Computed values

crystal & space group & functional & result \\
\hline
trigonal F1 H2 K3 & P$\bar{3}$m1 & r²SCAN & unit cell volume (6 atoms) 126.3 Å³ \\
rhombohedral Au6 O6 Te1 & R$\bar{3}$ & MACE-MPA-0 (machine-learned potential) & unit-cell volume (hexagonal axes, 39 atoms) 629.3 Å³ \\
ZrFeNi4 & F-43m & r²SCAN & unit cell volume 300.8 Å³; number of formula units Z 4 \\
trigonal Pb3 S5 Se1 Zn3 & P3m1 & PBEsol & unit cell volume 308.8 Å³; number of formula units Z 1 \\